Computed values

When the (0 0 1) face of ZrSiAs [P4/nmm, no. 129] is calculated with RPBE, the adsorption energy of H by RPBE is -0.21 eV.